Computed values

Within r²SCAN, Zn3Y2Si (space group Pmm2, #25) is found to have a permittivity at 633 nm (ε1) of -4.2 and a permittivity at 633 nm (ε2) of 11.

Within r²SCAN, Pd2YGe2 (space group P4/nmm, #129) is found to have a permittivity at 633 nm (ε1) of -8.0 and a permittivity at 633 nm (ε2) of 12.

Bi2MnCa (space group P4/nmm, #129) was studied in r2SCAN+rVV10, where its permittivity at 633 nm (ε1) equals 3.5 and its permittivity at 633 nm (ε2) equals 10.

Within r²SCAN, Fe2Rh3Pd (space group P4/mmm) is found to have a permittivity at 633 nm (ε1) of -5.2 and a permittivity at 633 nm (ε2) of 30.

AuIr2Si4 (space group R-3m, #166) was studied in r²SCAN, where its permittivity at 633 nm (ε1) equals -2.7 and its permittivity at 633 nm (ε2) equals 11.

Zn3RhSr4 (space group Pmm2, #25) was studied in r²SCAN, where its permittivity at 633 nm (ε1) equals -5.5 and its permittivity at 633 nm (ε2) equals 11.

Sc2C (space group R-3m, #166) was studied in r²SCAN, where its permittivity at 633 nm (ε1) equals 2.3 and its permittivity at 633 nm (ε2) equals 11.

SnGa3Nb12 (space group Pmmm, #47) was studied in r²SCAN, where its permittivity at 633 nm (ε1) equals 0.43 and its permittivity at 633 nm (ε2) equals 28.

RuMgY (space group P21/c, #14) was studied in r²SCAN, where its permittivity at 633 nm (ε1) equals -1.4 and its permittivity at 633 nm (ε2) equals 24.

AuPdBa2 (space group P21/m, #11) was studied in r²SCAN, where its permittivity at 633 nm (ε1) equals 0.69 and its permittivity at 633 nm (ε2) equals 12.

Within r²SCAN, hexagonal close-packed Na is found to have a permittivity at 633 nm (ε1) of -8.6 and a permittivity at 633 nm (ε2) of 0.58.

CoNi2S6 (space group C2/m, #12) was studied in r2SCAN+rVV10, where its permittivity at 633 nm (ε1) equals 3.3 and its permittivity at 633 nm (ε2) equals 18.

Ni4Nb9Ge (space group I4/mcm, #140) was studied in r²SCAN, where its permittivity at 633 nm (ε1) equals -5.6 and its permittivity at 633 nm (ε2) equals 30.

Within r²SCAN, MnTi6P2 (space group P-62m, #189) is found to have a permittivity at 633 nm (ε1) of -3.3 and a permittivity at 633 nm (ε2) of 24.

Ag3Zn7Ga2 (space group P2/m) was studied in r²SCAN, where its permittivity at 633 nm (ε1) equals -29 and its permittivity at 633 nm (ε2) equals 25.

Zr5Ge2Sb (space group I4/mcm) was studied in r²SCAN, where its permittivity at 633 nm (ε1) equals 4.4 and its permittivity at 633 nm (ε2) equals 16.

Within r²SCAN, MoRh4Pt4 (space group P1) is found to have a permittivity at 633 nm (ε1) of -28 and a permittivity at 633 nm (ε2) of 40.

Within r²SCAN, GaPt9La2 (space group Cmmm, #65) is found to have a permittivity at 633 nm (ε1) of -5.8 and a permittivity at 633 nm (ε2) of 28.

Within r²SCAN, Ru3CoZr4 (space group P4/mmm, #123) is found to have a permittivity at 633 nm (ε1) of 5.9 and a permittivity at 633 nm (ε2) of 22.

Ga5ZnMg6 (space group Cmmm, #65) was studied in r²SCAN, where its permittivity at 633 nm (ε1) equals -13 and its permittivity at 633 nm (ε2) equals 13.

Within r²SCAN, AuNi3La2Ge4 (space group P-4m2, #115) is found to have a permittivity at 633 nm (ε1) of 2.3 and a permittivity at 633 nm (ε2) of 14.

In2CuPd9 (space group P4/mmm, #123) was studied in r²SCAN, where its permittivity at 633 nm (ε1) equals -9.5 and its permittivity at 633 nm (ε2) equals 19.

YNi4Au (space group F-43m) was studied in r²SCAN, where its permittivity at 633 nm (ε1) equals -11 and its permittivity at 633 nm (ε2) equals 25.

Within r²SCAN, La4NS3 (space group I4/mmm, #139) is found to have a permittivity at 633 nm (ε1) of -0.47 and a permittivity at 633 nm (ε2) of 1.3.